Simulation summary

- Hg3BeTe4 (I-42m): HSE06 + spin-orbit coupling undoped carriers of each sign (300 K) 1.2e+13 per cm³, undoped carriers of each sign (600 K) 1.6e+16 per cm³, undoped carriers of each sign (900 K) 2.4e+17 per cm³
- AgCuCdSnSe4 (I-4): r2SCAN + spin-orbit coupling (remark: The undoped crystal's own electrons and holes change the coefficient by 10 μV/K or more up to 10¹⁹ per cm³ at 300 K, up to 10²⁰ at 600 K and up to 10²⁰ at 900 K, and the second set's often at heavier doping and lower temperature too. Those values, of which some even have their sign reversed, hang on the gap, and on giving electrons and holes the same relaxation time. r2SCAN usually makes a gap too narrow. HSE06 gives these bands a gap of 0.56 eV) undoped carriers of each sign (300 K) 8.7e+17 per cm³, undoped carriers of each sign (600 K) 4.8e+18 per cm³, undoped carriers of each sign (900 K) 1.5e+19 per cm³
- Nb2O3 (C2/c): HSE06 + spin-orbit coupling undoped carriers of each sign (300 K) 7.7e+20 per cm³, undoped carriers of each sign (600 K) 8.3e+20 per cm³, undoped carriers of each sign (900 K) 9.4e+20 per cm³
- CaAs3 (P-1): r2SCAN + spin-orbit coupling (remark: The undoped crystal's own electrons and holes change the coefficient by 10 μV/K or more up to 10¹⁹ per cm³ at 300 K, up to 10²⁰ at 600 K and up to 10²⁰ at 900 K, and the second set's often at heavier doping and lower temperature too. Those values, of which some even have their sign reversed, hang on the overlap, and on giving electrons and holes the same relaxation time. r2SCAN can close a real gap) undoped carriers of each sign (300 K) 1.1e+19 per cm³, undoped carriers of each sign (600 K) 3.1e+19 per cm³, undoped carriers of each sign (900 K) 6e+19 per cm³
- ThCuPO (P4/nmm): r2SCAN + spin-orbit coupling (remark: The undoped crystal's own electrons and holes change the coefficient by 10 μV/K or more up to 10²⁰ per cm³ at 300 K, up to 10²⁰ at 600 K and up to 10²⁰ at 900 K, and the second set's often at heavier doping and lower temperature too. Those values, of which some even have their sign reversed, hang on the overlap, and on giving electrons and holes the same relaxation time. r2SCAN can close a real gap) undoped carriers of each sign (300 K) 4.3e+19 per cm³, undoped carriers of each sign (600 K) 7.8e+19 per cm³, undoped carriers of each sign (900 K) 1.2e+20 per cm³
- AgHg2InS4 (Cm): HSE06 + spin-orbit coupling undoped carriers of each sign (600 K) 2.2e+16 per cm³, undoped carriers of each sign (900 K) 4.3e+17 per cm³
- BaAu2GeTe4 (I222): HSE06 + spin-orbit coupling undoped carriers of each sign (300 K) 1.1e+18 per cm³, undoped carriers of each sign (600 K) 7.3e+18 per cm³, undoped carriers of each sign (900 K) 1.8e+19 per cm³
- FeGeSe (P21/c): r2SCAN + spin-orbit coupling (remark: The undoped crystal's own electrons and holes change the coefficient by 10 μV/K or more up to 10²⁰ per cm³ at 600 K and up to 10²⁰ at 900 K, and the second set's often at heavier doping and lower temperature too. Those values, of which some even have their sign reversed, hang on the gap, and on giving electrons and holes the same relaxation time. r2SCAN usually makes a gap too narrow) undoped carriers of each sign (300 K) 1.5e+16 per cm³, undoped carriers of each sign (600 K) 6.3e+18 per cm³, undoped carriers of each sign (900 K) 6.5e+19 per cm³
- Al2SbP (I-42d): HSE06 + spin-orbit coupling undoped carriers of each sign (900 K) 1.9e+15 per cm³
- 1T-PtS2 (P-3m1): HSE06 + spin-orbit coupling undoped carriers of each sign (600 K) 6.3e+14 per cm³, undoped carriers of each sign (900 K) 9e+16 per cm³
- Cu2HgIn2S5 (Cm): r2SCAN + spin-orbit coupling (remark: The undoped crystal's own electrons and holes change the coefficient by 10 μV/K or more up to 10¹⁹ per cm³ at 300 K, up to 10²⁰ at 600 K and up to 10²⁰ at 900 K, and the second set's often at heavier doping and lower temperature too. Those values, of which some even have their sign reversed, hang on the gap, and on giving electrons and holes the same relaxation time. r2SCAN can close a real gap) undoped carriers of each sign (300 K) 2.3e+18 per cm³, undoped carriers of each sign (600 K) 8.6e+18 per cm³, undoped carriers of each sign (900 K) 2e+19 per cm³
- Zr2FePtSb2 (I-42d): r2SCAN + spin-orbit coupling (remark: The undoped crystal's own electrons and holes change the coefficient by 10 μV/K or more up to 10¹⁸ per cm³ at 900 K, and the second set's often at heavier doping and lower temperature too. Those values hang on the gap, and on giving electrons and holes the same relaxation time. HSE06 gives these bands a gap of 1.54 eV) undoped carriers of each sign (600 K) 6.8e+15 per cm³, undoped carriers of each sign (900 K) 6.1e+17 per cm³
- Ca2Bi (I4/mmm): HSE06 + spin-orbit coupling undoped carriers of each sign (300 K) 1.1e+16 per cm³, undoped carriers of each sign (600 K) 2.7e+18 per cm³, undoped carriers of each sign (900 K) 2.2e+19 per cm³
- Sn2Sb2Te4S (P-3m1): r2SCAN + spin-orbit coupling (remark: The undoped crystal's own electrons and holes change the coefficient by 10 μV/K or more up to 10¹⁸ per cm³ at 300 K, up to 10¹⁹ at 600 K and up to 10²⁰ at 900 K, and the second set's often at heavier doping and lower temperature too. Those values hang on the gap, and on giving electrons and holes the same relaxation time. r2SCAN usually makes a gap too narrow. HSE06 gives these bands a gap of 0.11 eV) undoped carriers of each sign (300 K) 2.7e+17 per cm³, undoped carriers of each sign (600 K) 3.3e+18 per cm³, undoped carriers of each sign (900 K) 1.6e+19 per cm³
- GeRuSe (Pmn21): r2SCAN + spin-orbit coupling (remark: The undoped crystal's own electrons and holes change the coefficient by 10 μV/K or more up to 10¹⁸ per cm³ at 600 K and up to 10²⁰ at 900 K, and the second set's often at heavier doping and lower temperature too. Those values, of which some even have their sign reversed, hang on the gap, and on giving electrons and holes the same relaxation time. r2SCAN usually makes a gap too narrow. HSE06 gives these bands a gap of 1.10 eV) undoped carriers of each sign (600 K) 3.8e+17 per cm³, undoped carriers of each sign (900 K) 7.1e+18 per cm³
- Ag5SbS4 (Cmc21): HSE06 + spin-orbit coupling undoped carriers of each sign (900 K) 5.4e+15 per cm³
- Sr2GeTe2S2 (P21/m): HSE06 + spin-orbit coupling undoped carriers of each sign (600 K) 2e+15 per cm³, undoped carriers of each sign (900 K) 1e+17 per cm³
- PtSnS (Pca21): HSE06 + spin-orbit coupling undoped carriers of each sign (600 K) 2.7e+15 per cm³, undoped carriers of each sign (900 K) 1.9e+17 per cm³
- chalcopyrite ZnSnAs2: r2SCAN + spin-orbit coupling (remark: The undoped crystal's own electrons and holes change the coefficient by 10 μV/K or more up to 10¹⁸ per cm³ at 600 K and up to 10¹⁹ at 900 K, and the second set's often at heavier doping and lower temperature too. Those values, of which some even have their sign reversed, hang on the gap, and on giving electrons and holes the same relaxation time. r2SCAN usually makes a gap too narrow. HSE06 gives these bands a gap of 0.71 eV) undoped carriers of each sign (300 K) 4e+15 per cm³, undoped carriers of each sign (600 K) 2.3e+17 per cm³, undoped carriers of each sign (900 K) 1.3e+18 per cm³
- YAgSn (P63mc): r2SCAN + spin-orbit coupling (remark: The undoped crystal's own electrons and holes change the coefficient by 10 μV/K or more up to 10²⁰ per cm³ at 300 K, up to 10²⁰ at 600 K and up to 10²¹ at 900 K, and the second set's often at heavier doping and lower temperature too. Those values, of which some even have their sign reversed, hang on the overlap, and on giving electrons and holes the same relaxation time. r2SCAN can close a real gap. HSE06 gives these bands no gap) undoped carriers of each sign (300 K) 3.6e+20 per cm³, undoped carriers of each sign (600 K) 3.9e+20 per cm³, undoped carriers of each sign (900 K) 4.5e+20 per cm³
- LaAuSb2 (P4/nmm): HSE06 + spin-orbit coupling undoped carriers of each sign (300 K) 1e+21 per cm³, undoped carriers of each sign (600 K) 1.1e+21 per cm³, undoped carriers of each sign (900 K) 1.1e+21 per cm³
- Ca2CrN3 (P-1): r2SCAN + spin-orbit coupling (remark: The undoped crystal's own electrons and holes change the coefficient by 10 μV/K or more up to 10¹⁹ per cm³ at 900 K, and the second set's often at heavier doping and lower temperature too. Those values, of which some even have their sign reversed, hang on the gap, and on giving electrons and holes the same relaxation time. r2SCAN usually makes a gap too narrow. HSE06 gives these bands a gap of 2.04 eV) undoped carriers of each sign (600 K) 3.4e+16 per cm³, undoped carriers of each sign (900 K) 1.8e+18 per cm³
- cubic CsSnBr3 (Pm-3m): r2SCAN + spin-orbit coupling (remark: The undoped crystal's own electrons and holes change the coefficient by 10 μV/K or more up to 10¹⁸ per cm³ at 600 K and up to 10¹⁸ at 900 K, and the second set's often at heavier doping and lower temperature too. Those values hang on the gap, and on giving electrons and holes the same relaxation time. r2SCAN usually makes a gap too narrow. HSE06 gives these bands a gap of 0.34 eV) undoped carriers of each sign (300 K) 2.4e+16 per cm³, undoped carriers of each sign (600 K) 3.8e+17 per cm³, undoped carriers of each sign (900 K) 1.5e+18 per cm³
- Ba2Sr2As2O (I4/mmm): HSE06 + spin-orbit coupling undoped carriers of each sign (600 K) 6.1e+14 per cm³, undoped carriers of each sign (900 K) 4.3e+16 per cm³
- RhAsTe (P213): HSE06 + spin-orbit coupling undoped carriers of each sign (600 K) 1.7e+16 per cm³, undoped carriers of each sign (900 K) 7.6e+17 per cm³